DFT results

1. lithium titanium oxide Li5Ti8O16 [R-3m]: r2SCAN meta-GGA unit cell volume (hexagonal axes) 881.3 Å³, number of atoms in the cell 87
2. InLu5N6 [C2/m]: SevenNet-l3i5 (machine-learned potential) volume of the unit cell (Z = 2) 319.9 Å³
3. Pb2SnSeTe2 [C2]: optPBE-vdW unit-cell volume 401.8 Å³, number of atoms in the cell 12
4. C15 CaNi2 [Fd-3m]: vdW-DF-C09 unit cell volume (Z = 8) 351.8 Å³
5. Ca2Ir2GaSi [P4mm]: r2SCAN meta-GGA cell volume V (Z = 1) 122.1 Å³
6. Li4PCl [R-3m]: DFT (PBEsol) conventional cell volume (hexagonal axes, Z = 3) 320.1 Å³, volume per atom 17.78 Å³
7. CO2 [P6_422]: MACE-MPA-0 (machine-learned potential) volume of the conventional unit cell (Z = 3) 77.60 Å³
8. Ca2CdAs2 [Cmc21]: DFT (PBEsol) volume of the conventional unit cell 491.7 Å³, number of formula units Z 4, volume per atom 24.59 Å³
9. barium manganese tantalum oxide Ba3MnTa2O9 [P-3m1]: PBE+U cell volume V 216.0 Å³, number of atoms in the cell 15
10. half-Heusler ScAuSn [F-43m]: r2SCAN meta-GGA volume of the unit cell 270.4 Å³, number of atoms in the cell 12
11. Ta2Nb2MoC5 [R-3m]: DFT (PBE) unit cell volume (hexagonal axes) 332.2 Å³, number of formula units Z 3
12. terbium magnesium nickel antimonide TbMgNi2Sb2 [P-4m2]: r2SCAN meta-GGA volume of the unit cell (Z = 1) 120.4 Å³, volume per atom 20.06 Å³
13. cubic perovskite LaCuO3: r²SCAN+U conventional cell volume 56.85 Å³, number of atoms in the cell 5, volume per atom 11.37 Å³
14. SrP2O6 [P2_1]: r2SCAN meta-GGA cell volume (Z = 8) 1021 Å³, volume per atom 14.18 Å³
15. GeSb2S4 [R3m]: DFT-LDA unit-cell volume (hexagonal axes) 452.8 Å³, number of atoms in the cell 21, volume per atom 21.56 Å³
16. Hf-Zr-Cr-Mn compound HfZrCrMn3 [R3m]: SevenNet-0 (machine-learned potential) unit cell volume (hexagonal axes, 18 atoms) 260.6 Å³, volume per atom 14.48 Å³
17. strontium tungsten oxide Sr2WO5 [Pnma]: r2SCAN meta-GGA unit cell volume 437.8 Å³, number of atoms in the cell 32, volume per atom 13.68 Å³
18. Ta-Zr-In-Al compound TaZrInAl [P4mm]: DFT (PBEsol) conventional cell volume 74.83 Å³, number of atoms in the cell 4
19. CdZnSSe [Pmm2]: DFT (PBEsol) unit cell volume 93.44 Å³, number of atoms in the cell 4
20. barium strontium titanium oxide BaSrTi2O6 [Fm-3m]: WC volume of the conventional unit cell 490.1 Å³, number of atoms in the cell 40
21. GaAl7Sb4As4 [Pmm2]: SevenNet-l3i5 (machine-learned potential) volume of the conventional unit cell 434.3 Å³, number of formula units Z 1
22. barium sulfide Ba2S3 [I4_1md]: SevenNet-l3i5 (machine-learned potential) volume of the conventional unit cell (Z = 4) 599.0 Å³
23. half-Heusler MnPtSn: PET-OMat-S (machine-learned potential) unit cell volume 239.6 Å³, number of formula units Z 4
24. Sc6Bi3TeSe2 [C2/m]: DFT (PBEsol) volume of the conventional unit cell (Z = 2) 565.3 Å³
25. Pt-Zn-Al compound Pt2ZnAl [P4/mmm]: SevenNet-0 (machine-learned potential) unit cell volume 58.63 Å³, number of formula units Z 1
26. bixbyite In2O3: HSE06+D3 volume of the conventional unit cell (Z = 16) 1022 Å³
27. LiVSe2 [P63/mmc]: r²SCAN+rVV10 unit cell volume (Z = 2) 140.4 Å³, volume per atom 17.55 Å³
28. Ba-Ca-La-Au compound BaCa2LaAu [P4/mmm]: MACE-MPA-0 (machine-learned potential) cell volume 206.5 Å³, number of formula units Z 1
29. ScAlZrSe5 [P-1]: r²SCAN+rVV10 unit cell volume 411.7 Å³, number of atoms in the cell 16
30. copper molybdenum oxide Cu2MoO4 [P4/nbm]: r²SCAN+U conventional cell volume (Z = 2) 187.2 Å³
31. chromium cobalt phosphide Cr2Co4P3 [Pnma]: r2SCAN meta-GGA conventional cell volume 404.3 Å³, number of atoms in the cell 36
32. Rh-Al compound RhAl5 [P4/mmm]: PET-OMat-S (machine-learned potential) unit cell volume 93.72 Å³, number of formula units Z 1